Computed values

r2SCAN run on Ca10(AsO4)6Se [P-3] finished: bulk modulus = 83 GPa
PBEsol run on Ga4AlPAs4 [R3m, #160], biaxially strained by -2.25% in the (0001) plane finished: lowest optical phonon at the zone centre (negative if imaginary) = 44.16 cm⁻¹